Within r2SCAN with HSE06 band edges, a Ba contact to CdSe (0001) (remark: this method failed a lab check: a barrier's change between two contacts on one III–V crystal; this method failed a lab check: a barrier's change between two nitrides or other such compounds on Si or Ge) is found to have an n-type Schottky barrier of -0.44 eV and a p-type Schottky barrier of 1.86 eV.
NbO2 (100) contacted by Sn (101) was studied in r2SCAN+rVV10 with HSE06 band edges (remark: this method failed a lab check: a barrier's change between two metals on one substrate), where its n-type Schottky barrier equals 0.38 eV and its p-type Schottky barrier equals 1.13 eV.
Within r2SCAN with HSE06 band edges, a PdSb contact to 6H-SiC (0001) (remark: this method failed its lab check) is found to have an n-type Schottky barrier of 1.37 eV and a p-type Schottky barrier of 1.54 eV.
Within r2SCAN+rVV10 with HSE06 band edges, SrMg2N2 (0001) contacted by VB2 (10-11) (remark: this method failed a lab check: a barrier's change between two metals on one substrate) is found to have an n-type Schottky barrier of 2.25 eV and a p-type Schottky barrier of 0.70 eV.
a HfSn contact to 4H-SiC (0001) was studied in r2SCAN with HSE06 band edges (remark: this method failed its lab check), where its n-type Schottky barrier equals 0.96 eV and its p-type Schottky barrier equals 2.18 eV.
Within r2SCAN with HSE06 band edges, a Ta5Si3 contact to c-BN (110) (remark: this method failed its lab check) is found to have an n-type Schottky barrier of 3.00 eV and a p-type Schottky barrier of 2.78 eV.
a V3Ir contact to SiGe (100) was studied in r2SCAN with HSE06 band edges (remark: this method failed its lab check), where its n-type Schottky barrier equals 0.75 eV and its p-type Schottky barrier equals 0.28 eV.
Within r2SCAN+rVV10 with HSE06 band edges, the lithiophosphate-type Li3PO4 (010)–Y (0001) interface is found to have an n-type Schottky barrier of 2.64 eV.
Within r2SCAN with hybrid band edges, amorphous Hf0.9Sc0.1O1.67N0.19 on GaN (remark: a learned potential made the glass; this method failed a lab check: barrier for electrons) is found to have an electron barrier from GaN into Hf0.9Sc0.1O1.67N0.19 of 1.553 eV.
Within r2SCAN+rVV10 with HSE06 band edges, ZrSe3 (001) contacted by monoclinic MoO2 (100), lattice match 2 (remark: this method failed a lab check: a barrier's change between two metals on one substrate) is found to have an n-type Schottky barrier of 0.226 eV and a p-type Schottky barrier of 0.721 eV.
MgS (100) contacted by hexagonal NbN (10-10) was studied in r2SCAN+rVV10 with HSE06 band edges (remark: this method failed a lab check: a barrier's change between two metals on one substrate), where its n-type Schottky barrier equals 3.13 eV and its p-type Schottky barrier equals 0.705 eV.
Au/GaAs junction, Au(001) on GaAs(001), with O_As at the interface (1.56×10¹⁴ per cm²) was studied in DFT (r2SCAN) (remark: an idealized interface; this method failed its lab check on Si and Ge), where its Schottky barrier height for electrons equals 0.35 eV and its p-type Schottky barrier height equals 0.61 eV.